DFT results

[MACE-MPA-0 (machine-learned potential)] Cd₂C (No. 225): volume of the conventional unit cell (12 atoms) = 208.5 Å³
[r2SCAN+rVV10] AgSnF₅ (No. 82): volume of the conventional unit cell = 216.0 Å³, number of atoms in the cell = 14
[PBEsol] Ta₂Co₃Al (No. 123): cell volume (Z = 1) = 77.18 Å³
[PBE] hexagonal InFeO₃: unit-cell volume (Z = 2) = 121.6 Å³
[r2SCAN+U] V2O3 (P-1): cell volume = 293.4 Å³, number of formula units Z = 6, volume per atom = 9.780 Å³
[r2SCAN] TiMn₂Rh (No. 99): cell volume V = 57.88 Å³, number of formula units Z = 1, volume per atom = 14.47 Å³
[PBEsol] NbPt2Ge3 (Pm): conventional cell volume = 99.65 Å³, number of formula units Z = 1
[r2SCAN+D4] GaIn₃AlN₅ (No. 160): cell volume V (hexagonal axes) = 406.8 Å³, number of formula units Z = 3
[PBE] L12 ScPt₃ (No. 221): cell volume (Z = 1) = 64.20 Å³
[r2SCAN] RbCdF3 (Pm-3m): volume of the conventional unit cell (5 atoms) = 85.81 Å³
[r2SCAN] Pb₂STe (No. 26): volume of the conventional unit cell = 263.5 Å³, number of formula units Z = 2
[PBEsol] CoFeNi₆ (No. 225): volume of the unit cell (32 atoms) = 335.8 Å³
[r2SCAN+rVV10] NpHCl₅ (No. 15): conventional cell volume = 728.6 Å³, number of atoms in the cell = 28
[r2SCAN] Sr₂CuZn₇ (No. 115): cell volume V (Z = 1) = 197.4 Å³
[HSE06+D3(BJ)] Cu₂TiSnO₆ (No. 25) (remark: not the ground state): volume of the conventional unit cell (10 atoms) = 115.5 Å³
[MACE-MPA-0 (machine-learned potential)] Na₂K₃Br₅ (No. 12): volume of the conventional unit cell = 673.2 Å³, number of formula units Z = 2
[r2SCAN] Yb₃TlC (No. 221): conventional cell volume (Z = 1) = 116.5 Å³
[r2SCAN+rVV10] Li3B2 (R-3m): unit cell volume (hexagonal axes, 15 atoms) = 199.8 Å³
[HSE06] Ba2Al2O5 (P4/mmm): unit cell volume = 119.0 Å³, number of formula units Z = 1, volume per atom = 13.22 Å³
[GFN1-xTB (tight binding)] Pd7Au (Fm-3m): conventional cell volume (Z = 4) = 519.1 Å³, volume per atom = 16.22 Å³
[r2SCAN] K₅Mo₃Re₈O₃₁ (No. 38): cell volume V (Z = 2) = 1155 Å³
[r2SCAN] NaNbO3 (R3c): cell volume (hexagonal axes, 30 atoms) = 358.5 Å³, volume per atom = 11.95 Å³
[r2SCAN] Zn3Sn2Ge5P6 (I-43m): conventional cell volume (64 atoms) = 1410 Å³, volume per atom = 22.03 Å³
[r2SCAN] KCuGe (P213): unit cell volume = 290.9 Å³, number of atoms in the cell = 12, volume per atom = 24.24 Å³